When wolframite-type WMgO4 is calculated with GGA-PBEsol, the volume of the conventional unit cell is 131.4 Å³ and the number of atoms in the cell is 12.

We ran r²SCAN on Sc2(SeO3)3 in P63/m and found that its conventional cell volume is 445.2 Å³ and its number of atoms in the cell is 28.

When GdPdCu4 in F-43m is calculated with r²SCAN, the unit-cell volume (24 atoms) is 348.7 Å³.

When CuSi2 in No. 225 is calculated with r²SCAN, the volume of the conventional unit cell (12 atoms) is 176.6 Å³.

We ran r²SCAN on H-LaBO3 in P21/m and found that its unit cell volume (10 atoms) is 128.6 Å³.

We ran r²SCAN on TaTi2Cu3O8 in No. 5 and found that its cell volume V is 355.3 Å³, its number of formula units Z is 2 and its volume per atom is 12.69 Å³.

We ran r²SCAN on oP10-CrB4 and found that its conventional cell volume is 73.15 Å³ and its number of atoms in the cell is 10.

We ran PET-OMAD-S (machine-learned potential) on Si and found that its cell volume V (8 atoms) is 160.4 Å³.

We ran revTPSS on W and found that its conventional cell volume is 31.30 Å³, its number of atoms in the cell is 2 and its volume per atom is 15.65 Å³.

When Ba2MgS2Br2 in Fmmm is calculated with PET-MAD-S 1.6 (machine-learned potential), the volume of the unit cell is 823.5 Å³ and the number of formula units Z is 4.

When SnB5O7F3 in No. 36 is calculated with r²SCAN, the unit cell volume is 700.2 Å³ and the number of atoms in the cell is 64.

When VHfO4 in No. 7 is calculated with SevenNet-0 (machine-learned potential), the cell volume is 138.7 Å³ and the number of formula units Z is 2.

When Pb4C3Sn in No. 215 is calculated with GGA-PBE, the volume of the conventional unit cell is 193.2 Å³ and the number of formula units Z is 1.

We ran r²SCAN on PbRbF3 in No. 14 and found that its cell volume V is 434.0 Å³ and its number of formula units Z is 4.

When GaDy4SbS9 in No. 41 is calculated with r²SCAN, the unit cell volume (Z = 8) is 2633 Å³.

When CeScSi in I4/mmm is calculated with MACE-MPA-0 (machine-learned potential), the cell volume (Z = 4) is 281.9 Å³.

We ran r²SCAN on PtTlAsO6 in No. 149 and found that its unit-cell volume is 105.6 Å³ and its number of atoms in the cell is 9.

When LaRh in Pm-3m is calculated with r2SCAN+rVV10, the unit cell volume is 45.12 Å³, the number of atoms in the cell is 2 and the volume per atom is 22.56 Å³.

When Ga3N2P in No. 156 is calculated with r²SCAN, the unit cell volume is 169.0 Å³ and the number of atoms in the cell is 12.

When Pt5Pd3 in No. 139 is calculated with PET-OMat-S (machine-learned potential), the unit-cell volume is 246.9 Å³ and the number of formula units Z is 2.

We ran MACE-MPA-0 (machine-learned potential) on Hf2TaC3 in C2/m and found that its unit cell volume is 144.1 Å³, its number of formula units Z is 2 and its volume per atom is 12.01 Å³.

We ran PBE+D3(BJ) on Hf2S2SeTe in No. 156 and found that its volume of the unit cell (6 atoms) is 142.7 Å³ and its volume per atom is 23.78 Å³.

When Li2SrSiTe4 in I-42m is calculated with r2SCAN+rVV10, the unit cell volume (Z = 2) is 474.2 Å³ and the volume per atom is 29.64 Å³.

We ran GGA-PBEsol on AlTi3Zr3Hf in No. 156 and found that its cell volume V (Z = 2) is 308.9 Å³.